Calculations on Cs2AgSbCl6 double perovskite (space group Fm-3m) (at 4 GPa) with GGA-PBE yield an effective mass of electrons of 0.36 m₀.
With r²SCAN, we obtain for Li2SiWO6 (space group #83) (remark: doubtful) an effective mass of electrons of 0.86 m₀.
Calculations on Zn2STe (space group R3m) with GLLB-SC yield an effective mass of electrons of 0.16 m₀.
Calculations on AlN (aluminum nitride) (at 4.5 GPa) with mBJ yield an effective mass of electrons of 0.35 m₀.